First-principles data

With HSE06, we obtain for ordered Sr0.75Ca1.25MnFeO6 (space group Cm) a max. abs. magnetic moment per Fe atom (within atomic spheres) of 3.59 Bohr magnetons and a max. abs. magnetic moment per Mn atom (within atomic spheres) of 2.77 Bohr magnetons. With HSE06, we obtain for ordered Cs1.5Rb0.5RhO3 (space group C2/m) a max. abs. magnetic moment per Rh atom (within atomic spheres) of 0.44 Bohr magnetons and a max. abs. magnetic moment per O atom (within atomic spheres) of 0.19 Bohr magnetons. Calculations on Li2WF6 (space group P42/mnm) with HSE06 yield a max. abs. magnetic moment per W atom (within atomic spheres) of 0.93 Bohr magnetons. With HSE06, we obtain for ordered Sr0.75Ca0.25CuO2 (space group Pmmm) a max. abs. magnetic moment per Cu atom (within atomic spheres) of 0.64 Bohr magnetons.